Simulation summary

Electrons in YInS2 (R3m) was studied in r2SCAN+SOC (remark: The undoped crystal's own electrons and holes change the coefficient by 10 μV/K or more up to 10¹⁸ per cm³ at 900 K, and the second set's often at heavier doping and lower temperature too. Those values hang on the gap, and on giving electrons and holes the same relaxation time. r2SCAN usually makes a gap too narrow. HSE06 gives these bands a gap of 1.46 eV), where its maximum PF/τ at 300 K with a Seebeck coefficient of at least 100 μV/K in magnitude equals 20 ×10¹⁰ W/(m K² s).
BaRh2Si2 (I4/mmm) was studied in DFT (r2SCAN), where its wavelength at the reflectance minimum equals 420 nm and its R at the reflectance dip equals 37 %.
K2NpSnSe4 (P2/m) was studied in r2SCAN+rVV10, where its electron DOS mass mde equals 11 m0, its conduction band effective density of states Nc at 300 K equals 9.6e+20 cm⁻³, its ΔE to next CB (same spin) equals 0.00 eV, its hole effective mass mh* equals 0.82 m0, its valence band DOS mass equals 1.1 m0 and its valence band effective density of states Nv at 300 K equals 3e+19 cm⁻³.
The Li_Zn–N_O center in monoclinic indium gallium zinc oxide (#10) (ordered alloy phase) was studied in hybrid DFT (HSE06) (remark: Li_Zn–N_O(+4) has rearranged away from the named sites; Li_Zn–N_O(+4) may not be converged), where its (4+/3+) thermodynamic transition level above the valence band edge equals 0.66 eV and its (4+/3+) thermodynamic transition level below the conduction band edge equals 2.32 eV.
Within DFT (r2SCAN), Ba(ClO3)2 (Fdd2) (remark: signs depend on the cell's orientation) is found to have a second-order nonlinear coefficient d33 of 0.70 pm/V, a second-order nonlinear coefficient d32 of -0.07 pm/V and a second-order nonlinear coefficient d31 of 0.02 pm/V.
Y4Mg3Cu2 (C2/m) was studied in DFT (r2SCAN), where its intraband plasma frequency equals 2.32 eV, its rms Fermi velocity ⟨v_F²⟩^(1/2) equals 2.74 ×10⁵ m/s, its ρ0 × λ equals 28.1 ×10⁻¹⁶ Ω m², its minimum plasma frequency equals 2.01 eV, its ħω_p (max) equals 2.77 eV and its product of resistivity and electron mean free path along the most favourable axis equals 22.5 ×10⁻¹⁶ Ω m².
monoclinic Pd3Au7 (#12) was studied in DFT (r2SCAN), where its volume-normalised absorption cross-section of a small spherical particle in water over 400–700 nm equals 20 μm²/μm³ and its volume-normalised absorption cross-section of a small spherical particle in water over 700–1350 nm equals 5.4 μm²/μm³.
rhombohedral TiVO3 (#148) was studied in DFT (r2SCAN), where its Néel temperature TN equals 469 K, its T_ord (mean field) equals 904 K, its θCW equals -932 K, its spin-wave bandwidth equals 183 meV, its speed of the fastest magnons equals 59 km s⁻¹ and its lowest magnon propagation speed equals 24 km s⁻¹.
Within r2SCAN with HSE06 band edges, Na vacancy in NaBa3TaO6 (R-3c) (remark: further charges may be stable) is found to have a free-to-bound emission linewidth at 300 K (electron capture in charge state 0) of 0.66 eV.
hexagonal BaGa4O7 (#176) was studied in DFT (r2SCAN), where its maximum phonon wavenumber equals 819 cm-1, its centroid of the phonon DOS equals 359 cm-1, its Debye temperature from the mean lattice vibrational frequency equals 688 K, its largest gap in the vibrational density of states (VDOS) equals 69 cm-1, its ZPVE equals 66.7 meV per atom and its specific isochoric heat capacity cv at T = 298 K equals 0.432 kJ/(kg K).
Within DFT (r2SCAN), In3Ta on amorphous HfO2 (remark: a learned potential made the glass; this method failed a lab check: effective work function on HfO₂) is found to have an eWF of 3.964 eV.
NaLa23V7O44(PO4) (Pm) was studied in hybrid DFT (HSE06), where its mean atomic volume equals 16 A^3/atom.
cubic LuMg(100) on top of tetragonal BaWO4(001) was studied in r2SCAN+rVV10 (remark: this method failed a lab check: work of separation), where its work of separation W_sep equals 0.54 J/m2.
orthorhombic ordered InP0.25As0.75 (#31) was studied in DFT (PBEsol), where its mean atomic volume equals 27 A^3/atom.
Within r2SCAN+rVV10, Fm-3m Al(100) on Im-3 IrP3(100) is found to have a smallest cross-interface atomic separation of 2.36 Å and an interface dipole of -1.22 eV.
Within HSE06+SOC, monoclinic CuAuTeSe3 (#11) is found to have an intrinsic S at 300 K of -47 uV/K, an intrinsic S at 600 K of -45 uV/K and an intrinsic S at 900 K of -54 uV/K.
orthorhombic silicon(IV) oxide (#20) was studied in DFT (r2SCAN), where its Frohlich constant for electrons equals 1.81, its Eb (electron polaron) equals 191 meV, its electron polaron effective mass equals 0.78 m0 and its ⟨ħω_LO⟩ equals 103 meV.
Within DFT (r2SCAN), Y3ScAl4 (P4/mmm) is found to have a density of states at the Fermi level of 0.35 per eV per atom.
orthorhombic CaAg(010) on top of B1 LiF(100) was studied in r2SCAN+rVV10 (remark: this method failed a lab check: work of separation), where its work of separation W_sep equals 0.295 J/m2.
Within DFT (r2SCAN), cubic LaAu3Sc4O12 (#204) is found to have a frequency of the strongest IR mode of 455 cm-1, an IR intensity of the most intense mode of 9921 km/mol, a summed IR intensity ΣI_IR of 19066 km/mol and a highest polar LO phonon frequency of 651 cm-1.
Within r2SCAN+U, monoclinic PrMoO4 (#15) (remark: 4f levels left out) is found to have a distance to the convex hull of 0.0 meV per atom, a density of 6.18 g/cc and a total magnetic moment μ_tot excluding 4f electrons of 0.00 μB per formula unit.
The point defect Mg_Y in monoclinic Y3ONS2 (#12) (Wyckoff site 4i, x = 0.2, y = 0, z = 0.67) was studied in r2SCAN with HSE06 band edges (remark: further charges may be stable), where its ZPL energy for electron capture by the 0 charge state equals 2.43 eV, its reorganization energy for electron capture by the q = 0 defect equals 0.63 eV, its mean phonon energy ħω for electron capture at q = 0 equals 41 meV, its lower limit of the Huang-Rhys parameter for electron capture at q = 0 equals 15.1, its classical activation energy for non-radiative electron capture by a centre of charge 0 equals 1.31 eV and its photoluminescence peak energy for radiative recombination of a conduction-band electron with the defect in charge state 0 equals 1.81 eV.
Within DFT (r2SCAN), triclinic C24H56BiI9N4 (#2) (+3% uniaxial deformation along [010]) (remark: doubtful: the cell isn't fully relaxed) is found to have a directionally averaged hole effective mass (harmonic mean) of 2.750 m0, an E_strained − E_unstrained of 0.272 meV per atom and a uniaxial stress (tension positive) of 0.208 GPa.
Within r2SCAN with HSE06 band edges, the point defect Li_Zn in rhombohedral ZnPtF6 (#148) (under the most favorable growth conditions for the defect) (remark: further charges may be stable) is found to have a charge-state 0 formation energy (EF at the VB maximum) of 0.39 eV and a charge-state -1 formation energy (EF at the VB maximum) of 1.87 eV.
vanadium(IV) oxide(B) was studied in hybrid DFT (HSE06), where its electron band mass equals 1.60 m0.
Within hybrid DFT (HSE06), orthorhombic Zr6CCl14 (#64) is found to have a theoretical energy band gap of 1.9 eV.
Fm-3m InTe(100) on F-43m AlAs(110) was studied in r2SCAN+rVV10 (remark: this method failed a lab check: work of separation), where its work of separation W_sep equals 0.494 J/m2.
Within r2SCAN+rVV10, Cs3Sm2DySe6 (C2/m) (remark: 4f levels left out) is found to have a distance to the convex hull of 2 meV per atom and a density of 5.65 g/cc.
Within DFT (r2SCAN), ScIr4CuGa2 (P4/mmm) is found to have a Sc 3d projected DOS at the Fermi level (states/eV per Sc atom) of 0.097, an Ir 5d projected DOS at the Fermi level (states/eV per Ir atom) of 0.40, a Cu 3d projected DOS at the Fermi level (states/eV per Cu atom) of 0.35, a Ga 4s projected DOS at the Fermi level (states/eV per Ga atom) of 0.008 and a Ga 4p projected DOS at the Fermi level (states/eV per Ga atom) of 0.076.
K6CaI8 (Fm-3m) was studied in r2SCAN+rVV10 shifted to the HSE06 gap, where its lowest photon energy with direct absorption coefficient α_dir ≥ 10 μm⁻¹ equals 5.68 eV, its direct-transition absorption coefficient α(589 nm) equals 0.00 per μm and its ideal solar conversion efficiency of a 0.5 micron thick PV cell without phonon-assisted absorption equals 0.0 %.
Within DFT (r2SCAN), hexagonal La2Zn6Ge3 (#189) is found to have a S11 + S12 at 0 K of 5.68 1/TPa, a compliance coefficient S13 (0 K) of -1.68 1/TPa and a compliance coefficient S33 (0 K) of 7.83 1/TPa.
amorphous Zr0.79Sr0.13Sc0.08Ox was studied in r2SCAN with HSE06's shift (remark: a learned potential made the glass), where its theoretical Tauc gap equals 5.180 eV and its n (λ = 633 nm) equals 2.124.